{"formula": "InMg₅Sc₄", "sg": "#12", "xc": "r²SCAN", "bulk modulus [GPa]": 53}
{"formula": "TiHf₄Sc", "sg": "#5", "xc": "r²SCAN", "zz component of the Sc electric-field-gradient tensor in its principal axis system [×10²¹ V/m²]": 2.03, "η of the EFG at Sc": 0.35, "modulus of the scandium nuclear quadrupole coupling e²Qq/h [MHz]": 10.8, "maximum scandium nuclear quadrupole resonance (NQR) frequency [MHz]": 2.29, "zz component of the Ti electric-field-gradient tensor in its principal axis system [×10²¹ V/m²]": 2.56, "η of the EFG at Ti": 0.48}